1. LiAc<sub>2</sub>OsO<sub>6</sub> in P2<sub>1</sub>/c, No. 14: r2SCAN meta-GGA total spin moment 0.00 μB/formula unit
2. MgCo<sub>2</sub>Mn<sub>2</sub>O<sub>8</sub> in Imm2, No. 44: r2SCAN meta-GGA (remark: other calculations of this phase find no net moment) total magnetic moment 6.01 μB/formula unit
3. Sc<sub>2</sub>MoC<sub>2</sub>N in P6<sub>3</sub>/mmc, No. 194: r2SCAN meta-GGA (remark: the magnetic order is undecided) net moment per formula unit 0.00 μB
4. V2Ni3C6 in Cmmm: DFT (PBE) total magnetic moment 0.00 μB per formula unit
5. Mn<sub>2</sub>Co<sub>4</sub>In<sub>3</sub>Ga<sub>3</sub> in I4/mmm, No. 139: vdW-DF-cx (remark: another spin order may be lower) magnetic moment per formula unit 5.06 μB
6. Fe<sub>4</sub>Pd in I4/mmm, No. 139: revPBE (remark: other calculations of this phase find no net moment) magnetic moment 11.32 μB per formula unit
7. CaCl2F12 in P-3: r2SCAN meta-GGA magnetic moment per formula unit 0.00 μB
8. Sc<sub>4</sub>As<sub>3</sub>S in Pm-3m, No. 221: r2SCAN meta-GGA net moment per formula unit 0.00 μB
9. MgGa<sub>2</sub>Se<sub>4</sub> in I-42m, No. 121: r2SCAN+rVV10 total magnetic moment 0.00 μB/formula unit
10. Hf<sub>5</sub>Ti<sub>2</sub>N<sub>8</sub> in Immm, No. 71: r2SCAN meta-GGA magnetic moment 0.00 μB/formula unit
11. Ag2RuBr6 in R-3: DFT-LDA total magnetic moment per formula unit 1.01 μB
12. TbO(NO<sub>3</sub>) in P-42<sub>1</sub>m, No. 113: r2SCAN+rVV10 (remark: 4f moments left out) net moment per formula unit 0.00 μB